DFT-r2SCAN predicts that vanadium mononitride [P6<sub>3</sub>/mmc, hexagonal] (spin-orbit: if heavy) has a r2SCAN square-wire resistivity ρ (w = 8 nm, T = 300 K, any SOC correction included) of 33.1 uOhm cm.

DFT-r2SCAN predicts that ordered Zr<sub>0.25</sub>Ti<sub>0.75</sub>N [Pm-3m, cubic] has a r2SCAN square-wire resistivity ρ (w = 8 nm, T = 300 K, any SOC correction included) of 27.5 uOhm cm, a τ<sub>Drude</sub> (300 K, r2SCAN, SOC-corrected where applicable) of 3.8 fs, a phonon contribution to the resistivity at 77 K from Ziman's formula with the r2SCAN functional and any spin-orbit coupling (SOC) correction of 2.31 uOhm cm, an ω<sub>p</sub> (r2SCAN + SOC correction, if any) of 7.57 eV, a r2SCAN phonon-limited temperature coefficient of resistivity α at 300 K with any correction for spin-orbit coupling of 0.409 % per K and a ρ<sub>max</sub>/ρ<sub>min</sub> over directions (r2SCAN, SOC-corrected where applicable) of 1.00.